When Eu3Co3Zn (No. 63) is calculated with PBE+U, the volume of the unit cell (Z = 4) is 612.1 Å³.
When Ba5(BO3)3F (No. 62) is calculated with RPBE, the volume of the unit cell (72 atoms) is 1261 Å³ and the volume per atom is 17.52 Å³.
We ran MACE-MPA-0 (machine-learned potential) on ordered Hf0.75Ti0.25O2 (No. 10) and found that its volume of the unit cell (12 atoms) is 146.5 Å³.
When Sr3FeN3 (No. 176) is calculated with PET-OMat-S (machine-learned potential) (remark: not the ground state), the volume of the unit cell (14 atoms) is 276.3 Å³.
We ran MACE-MPA-0 (machine-learned potential) on NaBiTi2O6 (BNT) (No. 123) and found that its volume of the unit cell (10 atoms) is 118.9 Å³.
We ran WC on WO3 (Pm-3m) and found that its volume of the unit cell (Z = 1) is 55.07 Å³.
We ran r2SCAN meta-GGA on Ac2CoO4 (No. 139) and found that its volume of the unit cell is 222.6 Å³ and its number of formula units Z is 2.
We ran r2SCAN meta-GGA on Y3ZrS6 (No. 148) and found that its volume of the unit cell (hexagonal axes, Z = 6) is 1485 Å³.
We ran r2SCAN meta-GGA on Co4Ni4Pt5 (No. 87) and found that its volume of the unit cell is 330.5 Å³, its number of formula units Z is 2 and its volume per atom is 12.71 Å³.
When BiGaHfO5 (No. 15) is calculated with r2SCAN meta-GGA, the volume of the unit cell (32 atoms) is 434.6 Å³.
We ran DFT (PBEsol) on ordered In0.5Ga0.5P0.75As0.25 (No. 6) and found that its volume of the unit cell (8 atoms) is 186.9 Å³.
We ran vdW-DF-cx on Tl4As3Bi (No. 38) and found that its volume of the unit cell (16 atoms) is 542.8 Å³.
We ran r2SCAN meta-GGA on MnPd6Ga3 (P21/m) and found that its volume of the unit cell is 294.2 Å³, its number of atoms in the cell is 20 and its volume per atom is 14.71 Å³.
We ran PET-OMat-S (machine-learned potential) on Ni4GeSi3 (P21) (remark: doubtful: it relaxed to a cell whose proportions differ from the given one's by over 8%) and found that its volume of the unit cell (16 atoms) is 199.9 Å³.
We ran DFT (PBEsol) on GeSi3O8 (No. 143) and found that its volume of the unit cell is 195.8 Å³ and its number of formula units Z is 1.
We ran HSE06+D3(BJ) on C7H3F2As (No. 11) and found that its volume of the unit cell is 348.7 Å³ and its number of formula units Z is 2.
When ordered In0.25Ga0.75Sb (No. 215) is calculated with DFT (PBEsol), the volume of the unit cell (8 atoms) is 240.6 Å³.
We ran EAM (force field) on W2Mo (Fmmm) and found that its volume of the unit cell is 190.1 Å³ and its number of atoms in the cell is 12.
When Ba2Cu2NiS4 (Fddd) is calculated with r²SCAN+rVV10, the volume of the unit cell (72 atoms) is 1524 Å³.
We ran r²SCAN+D4 on Zn2(CN2)Cl2 (No. 12) and found that its volume of the unit cell is 244.6 Å³ and its number of formula units Z is 2.
We ran GFN1-xTB (tight binding) on InAl3As4 (No. 38) and found that its volume of the unit cell is 352.8 Å³, its number of formula units Z is 2 and its volume per atom is 22.05 Å³.
We ran PET-MAD-S 1.6 (machine-learned potential) on sphalerite zinc monoselenide and found that its volume of the unit cell is 181.8 Å³ and its number of atoms in the cell is 8.
We ran DFT (PBEsol) on Ta3MoW4 (Cmmm) and found that its volume of the unit cell is 259.8 Å³ and its number of atoms in the cell is 16.
When thiospinel zinc thiochromite is calculated with PBEsol, at 300 K with vibrations, on the crystal relaxed again in that, the volume of the unit cell is 973.3 Å³, the number of atoms in the cell is 56 and the volume per atom is 17.38 Å³.
When Mg3Cu2Ag3 (No. 189) is calculated with DFT (PBEsol), the volume of the unit cell is 130.5 Å³ and the number of atoms in the cell is 8.
When CaNi4P3 (No. 123) is calculated with r2SCAN meta-GGA, the volume of the unit cell is 105.3 Å³ and the number of atoms in the cell is 8.
We ran DFT-LDA on chalcopyrite magnesium silicon arsenide and found that its volume of the unit cell (Z = 4) is 364.8 Å³.
We ran MACE-MPA-0 (machine-learned potential) on SrCaLa2Cu (No. 123) and found that its volume of the unit cell is 190.3 Å³ and its number of formula units Z is 1.
We ran r2SCAN meta-GGA on Y2Sc2AlN5 (No. 12) and found that its volume of the unit cell (Z = 2) is 244.9 Å³.
When SrYIr4 (No. 216) is calculated with r2SCAN meta-GGA, the volume of the unit cell (24 atoms) is 441.3 Å³.
When NiC4N6 (Ni(dca)2) (No. 136) is calculated with r2SCAN meta-GGA, the volume of the unit cell is 323.0 Å³ and the number of formula units Z is 2.
We ran r2SCAN meta-GGA on ordered LiGaS1.5Se0.5 (No. 5) and found that its volume of the unit cell is 332.3 Å³, its number of atoms in the cell is 16 and its volume per atom is 20.77 Å³.